Simulation summary

[r²SCAN] Ge3SiO8 in C2/m: unit cell volume (24 atoms) = 213.8 Å³
[GGA-PBE] TlFe3Te3 in P63/m: unit cell volume = 330.3 Å³, number of formula units Z = 2, volume per atom = 23.59 Å³
[LDA] MgHgSi2As3P in P1: unit cell volume = 180.5 Å³, number of formula units Z = 1
[optB86b-vdW] Ta3Ru in P4/mmm: unit cell volume = 67.11 Å³, number of formula units Z = 1
[r²SCAN+rVV10] NaPrSnSe3 in P3m1: unit cell volume = 166.3 Å³, number of atoms in the cell = 6, volume per atom = 27.72 Å³
[rVV10] SiGe3Te4I4 in P1 (remark: doubtful: it relaxed to a cell whose proportions differ from the given one's by over 8%): unit cell volume = 440.8 Å³, number of formula units Z = 1
[WC] RuPb2 in P42/mnm: unit cell volume (6 atoms) = 157.2 Å³, volume per atom = 26.20 Å³
[PET-OMAD-S (machine-learned potential)] YSc2N3 in Immm: unit cell volume = 146.6 Å³, number of formula units Z = 2, volume per atom = 12.21 Å³